formula	symmetry	case	method	remark	result	experiment
TlPF<sub>6</sub> (thallium hexafluorophosphate)	R-3m	-	DFT (r2SCAN)	-	m<sub>e</sub>* 0.90 m_e	-
K2TlUSe4	P2/m	-	r2SCAN+rVV10	-	density-of-states mass of conduction electrons 13 m_e; effective density of states at the conduction band edge at room temperature 1.2e+21 per cm³; energy separation to the next conduction band of the same spin 0.00 eV; m<sub>h</sub>* 1.2 m_e; valence-band density-of-states effective mass 1.5 m_e; N<sub>v</sub> at room temperature 4.7e+19 per cm³	-
WFe5	P4/mmm	-	DFT (r2SCAN)	-	absorption cross section per unit volume of a small sphere in water from 400 to 700 nm 12 μm²/μm³; absorption cross section per unit volume of a small sphere in water from 700 to 1350 nm 4.4 μm²/μm³	-
Na2SrSnCl6	R3	-	B3LYP+SOC	-	elastic stiffness coefficient c<sub>33</sub> 27.61 GPa; elastic stiffness coefficient c<sub>44</sub> 10.59 GPa; Hill-averaged Poisson ratio 0.316; longitudinal sound velocity v<sub>l</sub> (polycrystalline) 3.526 km/s; S-wave velocity of the polycrystalline material 1.828 km/s; Debye temperature Θ<sub>D</sub> from the average sound velocity 196.3 K	-
Sc<sub>2</sub>SbS	R-3m	-	DFT (r2SCAN)	-	3d orbital population per Sc atom (occupied states) 1.9; E<sub>F</sub>-referenced center of mass of the occupied Sc 3d partial DOS -2.93 eV; 5s orbital population per Sb atom (occupied states) 1.6; E<sub>F</sub>-referenced center of mass of the occupied Sb 5s partial DOS -9.82 eV; 5p orbital population per Sb atom (occupied states) 4.0; E<sub>F</sub>-referenced center of mass of the occupied Sb 5p partial DOS -2.86 eV	-
TaMnRuGa	F-43m	-	DFT (r2SCAN)	-	real part of the relative permittivity at 633 nm 10; imaginary part of the dielectric constant at a wavelength of 633 nm 21	-
indium monotelluride-II	-	-	PBEsol + spin-orbit coupling	-	Drude plasma frequency 6.8 eV; ⟨v_F²⟩^(1/2) 1.11 ×10⁶ m/s; electron–phonon coupling-weighted log-average phonon energy ħω_log 8.4 meV; λ-weighted rms phonon frequency √⟨ω²⟩ 9.8 meV; EPC constant λ × second moment of the phonon energy ⟨ω²⟩ 62 meV²; λ-weighted median phonon energy 10 meV	-
Zr<sub>3</sub>O	P6<sub>3</sub>22	-	DFT (r2SCAN)	-	main component V<sub>zz</sub> of the EFG tensor at Zr 3.13 ×10²¹ V/m²; Zr quadrupolar asymmetry parameter η<sub>Q</sub> 0.82; unsigned quadrupole coupling constant (QCC) of Zr 13.3 MHz; highest nuclear quadrupole resonance frequency of zirconium 3.63 MHz; main component V<sub>zz</sub> of the EFG tensor at O -0.55 ×10²¹ V/m²; O quadrupolar asymmetry parameter η<sub>Q</sub> 0.00	-
CdMg<sub>5</sub>S<sub>4</sub>Te<sub>2</sub>	P3m1	-	DFT (PBEsol)	-	lowest ω<sub>opt</sub>(Γ) (< 0 if imaginary) 22.88 1/cm	-
Sr<sub>2</sub>Cr<sub>0.5</sub>Al<sub>0.5</sub>TaO<sub>6</sub>	Fm-3m	random alloy	r2SCAN+U	The cell didn't keep the structure that is given, since the atoms of one kind of site moved 0.14 Å together, so its values are those of a distorted form	ΔH<sub>f</sub> -3.33 eV atom⁻¹	-
AgPS<sub>3</sub>	C2/m	neutral vacant S site, under S-rich conditions, 4i site with fractional coordinates 0.32, 0, 0.95	DFT (r2SCAN)	-	formation energy before geometry optimization 1.39 eV; total magnetic moment change ΔM 0.0 μB	-
C<sub>12</sub>H<sub>11</sub>NO<sub>4</sub>	P-1	-	r2SCAN+rVV10	-	density-of-states mass of conduction electrons 5.0 m_e; effective density of states at the conduction band edge at room temperature 2.8e+20 per cm³; energy difference between the first and second conduction bands 0.03 eV; m<sub>h</sub>* 18 m_e; valence-band density-of-states effective mass 12 m_e; N<sub>v</sub> at room temperature 9.9e+20 per cm³	-
Cs3K2HgF9	P-3m1	-	hybrid DFT (HSE06)	-	calculated band gap E<sub>g</sub> 1.11 eV	-
ordered ZnTe<sub>0.5</sub>S<sub>0.5</sub>	Cm	T/K = 600	DFT (r2SCAN)	-	κ<sub>lat</sub> (a axis) 4.4 W/mK; phonon thermal conductivity along b 5.2 W/mK; phonon thermal conductivity parallel to c 4.5 W/mK	-
LiNbCoAl	F-43m	-	r2SCAN shifted to the HSE06 gap	-	absorption coefficient at 589 nm from direct transitions 40 per μm; theoretical maximum power conversion efficiency of a 0.5 μm thick solar cell from direct absorption 15.7 %	-
Mg<sub>6</sub>SnO<sub>8</sub>	Fm-3m	interstitial Mg, under the most favorable growth conditions for the defect	r2SCAN with HSE06 band edges	further charges may be stable; The perfect crystal gains by a distortion that a defect or a carrier set off in another calculation, so it is probably unstable at 0 K, and these numbers are for the undistorted form	formation energy ΔE<sub>f</sub> with the Fermi level at the center of the bandgap -0.98 eV	-
Mn<sub>2</sub>PtGe	P4/mmm	-	DFT (r2SCAN)	-	bulk modulus 131 GPa	-
merenskyite (palladium ditelluride)	-	-	LAK	-	unit-cell edge length a 4.168 Å; unit cell dimension c 5.493 Å	a = 4.028 Å (Cd(OH)2 (C6) type)
Cd<sub>3</sub>BeTe<sub>4</sub>	P-43m	I substituting for Te	hybrid DFT (HSE06)	further charges may be stable	(+/-) thermodynamic transition level above the valence band edge 2.06 eV; (+/-) thermodynamic transition level below the conduction band edge 0.04 eV	-
CuAu<sub>3</sub>Te<sub>2</sub>	R-3m	(0001) surface, top layer a half layer of Cu, then Te, from the bulk band edges	hybrid DFT (HSE06)	-	E<sub>vac</sub> − E<sub>CBM</sub> 3.85 eV	-
Y<sub>2</sub>CuAg	P4/mmm	-	DFT (r2SCAN)	-	absorption cross section per unit volume of a small sphere in water from 400 to 700 nm 32 μm²/μm³; absorption cross section per unit volume of a small sphere in water from 700 to 1350 nm 6.8 μm²/μm³	-
C18H16CoN6O2S2	P-1	-	r2SCAN+rVV10 shifted to the HSE06 gap	-	photon energy hν at the 1 per micron onset of direct absorption 3.53 eV; calculated excess of the optical onset over the energy gap 0.52 eV; absorption coefficient at 589 nm from direct transitions 0.00 per μm; theoretical maximum power conversion efficiency of a 0.5 μm thick solar cell from direct absorption 1.4 %	-
K<sub>2</sub>GeSe<sub>3</sub>	P-1	interstitial K	r2SCAN+rVV10 with HSE06 band edges	-	number of unpaired electrons (q = +1) 0.00; number of unpaired electrons (q = 0) 1	-
Fr<sub>2</sub>Rb<sub>4</sub>IBr<sub>5</sub>	C2/m	-	DFT (PBEsol)	-	ΔH<sub>f</sub> -1.80 eV atom⁻¹	-
1T-platinum ditelluride	-	+1% equibiaxial strain in (0001)	hybrid DFT (HSE06)	doubtful	mean magnitude of the group velocity on the Fermi surface 5.609 10⁵ m/s	-
Li<sub>3</sub>Cu<sub>3</sub>Ta<sub>2</sub>Te<sub>8</sub>	R3m	-	DFT (r2SCAN)	-	ΔH<sub>f</sub> -0.55 eV atom⁻¹	-
AlSiTe	R-3m	T/K = 600	r2SCAN+rVV10	-	frequency ω at which the normalized cumulative κ<sub>L</sub> reaches 50% 59 1/cm; frequency ω at which the normalized cumulative κ<sub>L</sub> reaches 90% 169 1/cm	-
ordered Mg<sub>0.5</sub>Zn<sub>0.5</sub>Te	R3m	holes	r2SCAN + spin-orbit coupling	-	thermopower S with 1e+18 carriers/cm³ at room temperature 465 uV/K; thermopower S with 1e+19 carriers/cm³ at room temperature 278 uV/K; thermopower S with 1e+20 carriers/cm³ at room temperature 130 uV/K; thermopower S with 1e+21 carriers/cm³ at room temperature 36 uV/K	-
monoclinic hafnium oxide	P2<sub>1</sub>/c	complex of F in an interstitial position and Nb substituting for Hf	PBE0	Nb_Hf–F_i can rearrange into a lower defect; the host may rearrange around F_i(0); F_i can rearrange into a lower defect	pair binding energy (isolated defects minus complex) for Nb<sub>Hf</sub><sup>+</sup> + F<sub>i</sub><sup>0</sup> -> (Nb<sub>Hf</sub>–F<sub>i</sub>)<sup>+</sup> 0.05 eV	-
AuCdAlTe<sub>3</sub>	Cm	-	hybrid DFT (HSE06)	-	ΔH<sub>f</sub> -0.45 eV atom⁻¹	-
ordered Sc<sub>2</sub>Te<sub>0.5</sub>Se<sub>2.5</sub>	C2	-	hybrid DFT (HSE06)	-	ρ<sub>calc</sub> 4.620 g/cm³; mean nearest-neighbor separation 2.690 Å; unit-cell edge length a 11.85 Å; b 6.837 Å; unit cell dimension c 7.463 Å; angle between the a and c axes of the conventional cell 123.4 deg	-
Cs4CaCd3Br12	Im-3m	-	r2SCAN+rVV10	-	5p orbital population per Cs atom (occupied states) 6.0; VBM-referenced center of mass of the occupied Cs 5p partial DOS -6.55 eV; 4d orbital population per Cd atom (occupied states) 10; VBM-referenced center of mass of the occupied Cd 4d partial DOS -7.23 eV; 4p orbital population per Br atom (occupied states) 5.7; VBM-referenced center of mass of the occupied Br 4p partial DOS -1.19 eV	-